Heusler FeCo2Ge (-0.8% axial strain in the [111] direction) was studied in DFT-PBEsol, where its lowest optical phonon at the zone centre (negative if imaginary) equals 210.4 cm⁻¹. MgRhCuGa (F-43m) was studied in HSE12s, where its lowest optical phonon at the zone centre (negative if imaginary) equals 120.6 cm⁻¹. Within PET-OMat-S+D3(BJ) (machine-learned potential), Cs2TeCl4Br2 (I4/mmm) is found to have a lowest optical phonon at the zone centre (negative if imaginary) of 33.46 cm⁻¹. Within DFT (r2SCAN), MAX-phase Nb2GeC is found to have a lowest optical phonon at the zone centre (negative if imaginary) of 104.3 cm⁻¹. LiCaP (P-62m) was studied in DFT-PBEsol, where its lowest optical phonon at the zone centre (negative if imaginary) equals 150.2 cm⁻¹. Within DFT (r2SCAN), MAX-phase Ti2GeC is found to have a lowest optical phonon at the zone centre (negative if imaginary) of 97.60 cm⁻¹. β-Cu2HgI4 (+3% strain along the [001] axis, no transverse cell relaxation) was studied in DFT-PBEsol, where its lowest optical phonon at the zone centre (negative if imaginary) equals 38.51 cm⁻¹. CdZn5S5Se (P3m1) was studied in Stillinger-Weber (force field), where its lowest optical phonon at the zone centre (negative if imaginary) equals 42.35 cm⁻¹. Hf2ZrInC (P4/mmm) (in the unit cell of Hf2TiInC) was studied in DFT (r2SCAN), where its lowest optical phonon at the zone centre (negative if imaginary) equals 132.5 cm⁻¹. Within BEEF-vdW, 1T-SiTe2 (+1% axial strain in the [11-20] direction) is found to have a lowest optical phonon at the zone centre (negative if imaginary) of 76.65 cm⁻¹. ScMo5 (C2/m) (under an applied pressure of 12 GPa) was studied in DFT-PBEsol, where its lowest optical phonon at the zone centre (negative if imaginary) equals 161.8 cm⁻¹. C15 NbCo2 (biaxial ε_∥ = +2%, (001) plane) was studied in MACE-MPA-0 (machine-learned potential), where its lowest optical phonon at the zone centre (negative if imaginary) equals 68.45 cm⁻¹. Within DFT (r2SCAN), InGa5Bi6 (P3m1) (remark: doubtful: differences from other cells or methods may come from unequal k-meshes, smearings or other settings) is found to have a lowest optical phonon at the zone centre (negative if imaginary) of 20.15 cm⁻¹. Within MACE-MPA-0 (machine-learned potential), CdMg2Cu2 (I4/mmm) is found to have a lowest optical phonon at the zone centre (negative if imaginary) of 52.57 cm⁻¹. Within DFT-PBEsol, Pd2Sn3 (P-3m1) (in the unit cell of Pd2Ga3) is found to have a lowest optical phonon at the zone centre (negative if imaginary) of 109.2 cm⁻¹. Y3InN (Pm-3m) was studied in AM05, where its lowest optical phonon at the zone centre (negative if imaginary) equals 113.4 cm⁻¹.